Compound; Space group; Theory; Remark; Result
PbGaPuO5; C2/c, no. 15; r2SCAN meta-GGA; -; unit cell volume (Z = 4) 489.0 Å³
BaPb2As2O8; P1, no. 1; DFT (PBEsol); -; "unit-cell volume 198.3 Å³; number of atoms in the cell 13"
γ-HFeO2; Cmcm, no. 63; DFT (PBEsol); "not the ground state; doubtful: the run may have ended in a false, metastable or unconverged electronic or spin state"; "cell volume 130.8 Å³; number of formula units Z 4; volume per atom 8.174 Å³"
Sc4AsPS2; P2/m, no. 10; r2SCAN meta-GGA; -; volume of the unit cell (Z = 1) 149.8 Å³
Mn4BSb2; I4/mcm; r2SCAN meta-GGA; -; "cell volume 440.4 Å³; number of formula units Z 4"
V2NbNi; P4/mmm, no. 123; MACE-MPA-0 (machine-learned potential); -; "cell volume V 57.12 Å³; number of atoms in the cell 4; volume per atom 14.28 Å³"
CaSnSeO6; P312; DFT (PBEsol); -; "volume of the unit cell 113.9 Å³; number of formula units Z 1"
W2Mo2Ru10AgIr; Imm2, no. 44; r2SCAN meta-GGA; -; "volume of the conventional unit cell 454.2 Å³; number of atoms in the cell 32"
RuSe2; Pnnm, no. 58; PET-OMat-S (machine-learned potential); -; "conventional cell volume 112.3 Å³; number of formula units Z 2; volume per atom 18.72 Å³"
ordered HgSe0.25S0.75; P-43m, no. 215; WC; -; "cell volume V 215.4 Å³; number of atoms in the cell 8; volume per atom 26.92 Å³"
Ba5Pt2Sn; I4/mcm, no. 140; r2SCAN meta-GGA; -; "volume of the unit cell 1186 Å³; number of atoms in the cell 32"
Hf4Cd2O; C2/m, no. 12; r2SCAN meta-GGA; -; "cell volume V 260.4 Å³; number of atoms in the cell 14; volume per atom 18.60 Å³"
CdTaCu4; F-43m; r2SCAN meta-GGA; -; conventional cell volume (Z = 4) 328.8 Å³
Li4Cu3Mn3Sn2O16; C2/m, no. 12; r2SCAN meta-GGA; -; "volume of the conventional unit cell 585.2 Å³; number of formula units Z 2"
PbCaSn2O6; P4/mmm; DFT-LDA; -; "volume of the unit cell 128.6 Å³; number of atoms in the cell 10"
(CNCl)2(C2Cl4); P-1; r2SCAN+rVV10; -; unit cell volume (Z = 1) 267.2 Å³
Zr5Ge2C3; R-3m, no. 166; r2SCAN meta-GGA; -; "volume of the unit cell (hexagonal axes) 476.7 Å³; number of formula units Z 3"
Cu3AsSe2S2; C2, no. 5; r2SCAN meta-GGA; -; volume of the conventional unit cell (Z = 2) 315.4 Å³
ordered Al0.75Ga0.25As; P-43m, no. 215; DFT (PBEsol); -; "volume of the unit cell 183.0 Å³; number of atoms in the cell 8"
LiO3; P4_2nm, no. 102; r2SCAN meta-GGA; -; "volume of the unit cell 90.00 Å³; number of atoms in the cell 8"
La3Ga3Al2SnO14; P321, no. 150; r2SCANh; -; "volume of the conventional unit cell 300.2 Å³; number of formula units Z 1"
Ni4GeSi3; Pm, no. 6; PET-OMat-S (machine-learned potential); -; "conventional cell volume 100.0 Å³; number of formula units Z 1; volume per atom 12.50 Å³"
Fe20Al3B6; Fm-3m; r2SCAN meta-GGA; -; "unit cell volume 1226 Å³; number of formula units Z 4"
Ba2ZnO2F2; Cmce, no. 64; r2SCAN meta-GGA; -; cell volume V (28 atoms) 460.0 Å³